{"compound": "IrCuAl₄", "space_group": "I422", "method": "GGA-PBEsol", "unit cell volume (Z = 2) [Å³]": 180.0}
{"compound": "Cd₄TeSe₃", "space_group": "P-43m", "method": "PET-MAD-S 1.6+D3(BJ) (machine-learned potential)", "unit cell volume [Å³]": 239.0, "number of formula units Z": 1, "volume per atom [Å³]": 29.88}
{"compound": "gallia", "space_group": "Cc", "method": "r²SCAN+rVV10", "unit cell volume [Å³]": 271.0, "number of formula units Z": 4}
{"compound": "MgCo₅", "space_group": "P-62m", "method": "HSE", "remark": "doubtful", "unit cell volume (6 atoms) [Å³]": 77.09}
{"compound": "BaCuSb₂", "space_group": "P4/nmm", "method": "r²SCAN+rVV10", "unit cell volume [Å³]": 228.4, "number of atoms in the cell": 8}
{"compound": "15R-zinc(II) sulfide", "method": "r²SCAN", "unit cell volume (hexagonal axes) [Å³]": 587.8, "number of atoms in the cell": 30}
{"compound": "Cd₃F₂Br₄", "space_group": "I4/mmm", "method": "PET-MAD-S 1.6 (machine-learned potential)", "unit cell volume [Å³]": 541.1, "number of atoms in the cell": 18}
{"compound": "Ta3Al2", "space_group": "P4/mbm", "method": "GGA-PBEsol", "unit cell volume (Z = 2) [Å³]": 165.5}
{"compound": "RhCo4", "space_group": "I4/m", "method": "PET-OMat-S (machine-learned potential)", "unit cell volume [Å³]": 116.6, "number of atoms in the cell": 10}
{"compound": "Cs₂AgPbBrCl₅", "space_group": "I4", "method": "HSE", "unit cell volume [Å³]": 643.0, "number of atoms in the cell": 20}
{"compound": "B20 nickel monosilicide", "method": "PET-OMat-S (machine-learned potential)", "unit cell volume (8 atoms) [Å³]": 91.42, "volume per atom [Å³]": 11.43}
{"compound": "SrY₄In₅", "space_group": "P4/mmm", "method": "r²SCAN", "unit cell volume [Å³]": 277.5, "number of formula units Z": 1}